DFT results

Ge3S2Te4 (P3m1) by r2SCAN -> density of states within about 0.2 eV of the Fermi level 0.617 states/eV per atom
ZnAuLa2Si2 (P-6m2), (11-20)-oriented surface, 8.5 Å film by r2SCAN -> density of states within about 0.2 eV of the Fermi level 0.663 states/eV per atom
LiRh2Zr (P4/mmm), +2.4% shear strain between [110] and [001] by TPSS -> density of states within about 0.2 eV of the Fermi level 0.457 states/eV per atom, mean Fermi velocity 5.038 10⁵ m/s, energy relative to the unstrained cell 1.958 meV/atom, shear stress 1.748 GPa
Pt6TiY (P4/mmm), +1.12% shear strain between [110] and [001] by HSE03 -> density of states within about 0.2 eV of the Fermi level 0.364 states/eV per atom, energy relative to the unstrained cell 0.703 meV/atom, shear stress 1.265 GPa